formula & symmetry & case & functional & remark & theoretical VBM–CBM gap [eV] & lab value \\
\hline
FrRb$_2$PdF$_5$ & P4/mbm, No. 127 & - & HSE06 & - & 4.7 & - \\
MgCu2SiS4 & Pmn21 & +1% biaxial strain in the (001) plane, other dimensions held & PBEsol & - & 1.7 & unstrained MgCu2SiS4 (orthorhombic, Pmn21): band gap 3.2 eV \\
HfZr$_2$S$_2$Se$_2$Te$_2$ & Cm, No. 8 & -1.2% biaxial strain in the (001) plane & LDA & - & 0.0 & - \\
Fr2CaZnI6 & P-3m1 & - & DD-r²SCANH & - & 4.3 & - \\
CsSmTiS$_4$ & P2$_1$/m, No. 11 & - & HSE06 & 4f levels left out & 3.1 & - \\
FeTi6S12 & C2/m & - & HSE06 & - & 0.0 & - \\
C16H6S6 & C2/c & - & HSE06 & - & 2.1 & - \\
Rb$_2$Mg$_3$GeP$_4$ & C222, No. 21 & - & r²SCAN+rVV10 & - & 1.2 & - \\
AlBN$_2$ & R3m, No. 160 & +1% biaxial strain in the (0001) plane & HSE06 & - & 4.5 & - \\
Sr(BF4)(PF6) & P-62m & - & HSE06 & - & 10.1 & - \\
CoRh$_3$Bi$_4$P$_4$ & P1, No. 1 & - & AM05 & - & 0.0 & - \\
H$_3$SI & R3m, No. 160 & - & rVV10 & - & 3.6 & - \\
C$_{24}$H$_{24}$O$_2$S$_6$ & P-1, No. 2 & - & r²SCAN+rVV10 & - & 0.5 & - \\
C$_2$H$_5$O$_3$Re & P2$_1$/c, No. 14 & - & HSE06 & - & 5.0 & - \\
C$_4$H$_2$N$_2$O$_4$ & P2$_1$2$_1$2$_1$, No. 19 & - & HSE06 & - & 3.2 & - \\
Sr$_2$TmTaO$_6$ & Imm2, No. 44 & - & HSE06 & 4f levels left out & 5.1 & - \\
RbBa$_2$NpO$_5$ & Immm, No. 71 & - & HSE06 & - & 3.0 & - \\
W$_6$Mo$_5$Fe & P-1, No. 2 & - & r2SCAN & - & 0.0 & - \\
LaZrSbO$_6$ & P312, No. 149 & - & PBE0 & - & 5.9 & - \\
NaInS2 & R-3m & - & PBEsol+D3(BJ) & - & 1.8 & band gap 2.3 eV \\
SrPtCu & P-6m2 & - & WC & - & 0.0 & - \\
Tl$_2$NpSnS$_4$ & P2/m, No. 10 & - & HSE06 & - & 0.8 & - \\
NaLa$_2$TlSe$_3$S & Pm, No. 6 & - & optB88-vdW & - & 1.7 & - \\
CaHfAsP & R3m, No. 160 & - & r2SCAN & - & 0.0 & - \\